DFT results

r2SCAN run on intermetallic Sc2Ni2Zn (C2/c, no. 15) finished: reflectance at a wavelength of 450 nm = 52 %, reflectance at a wavelength of 550 nm = 55 %, reflectance at a wavelength of 633 nm = 55 %, reflectance at a wavelength of 650 nm = 55 %
r2SCAN+rVV10 run on Pa2BrCl8 (C2/m, no. 12) finished: electron effective mass mn* (density of states) = 7.2 m_0, Nc at room temperature = 4.8e+20 cm^-3, separation between the lowest conduction band and the next one of the same spin = 0.12 eV, absolute energy difference between the majority- and minority-spin conduction band edges = 0.41 eV, mh* = 18 m_0, mdh* = 11 m_0
r2SCAN run on intermetallic Ta6Cr5Fe (Immm, no. 71) finished: Ta 5d partial density of states at the Fermi level per eV per Ta atom = 0.35, Cr 3d partial density of states at the Fermi level per eV per Cr atom = 0.80, Fe 3d partial density of states at the Fermi level per eV per Fe atom = 0.34
r2SCAN run on GeNb2O6 (R3, no. 146) finished: spontaneous polarization = 14.3 μC/cm², upper-bound estimate of the polarization reversal barrier Eb = 24.9 meV atom⁻¹, polar well depth ΔE per atom (upper bound) = 24.9 meV atom⁻¹, upper limit on the intrinsic ferroelectric switching field Esw = 32.7 MV/cm, energy of the nonpolar reference structure relative to the polar phase = 24.9 meV atom⁻¹
r2SCAN run on Ti2MnPtC (P4/mmm) finished: ε2^inter(0.5 eV) = 53, ε2^inter(0.75 eV) = 42, ε2^inter(1 eV) = 31, ε2^inter(1.25 eV) = 20, ε2^inter(1.5 eV) = 21, ε2^inter(2 eV) = 16
r2SCAN run on intermetallic Ca2Mg3Ga (R-3m, no. 166) finished: optical absorption per unit volume of a small spherical particle in water between 400 and 700 nm = 29 μm²/μm³, optical absorption per unit volume of a small spherical particle in water between 700 and 1350 nm = 3.7 μm²/μm³
r2SCAN with HSE06 band edges run on B-Ta2O5, Al_i, Δμ at the growth limit of lowest defect ΔHf (remark: further charges may be stable) finished: defect formation energy at the valence band maximum (q = +3) = -10.74 eV, defect formation energy at the valence band maximum (q = +2) = -6.75 eV
r2SCAN run on tin germanide SnGe (F-43m, no. 216) finished: C11 = 88.9 GPa, C12 = 37.4 GPa, C44 = 45.7 GPa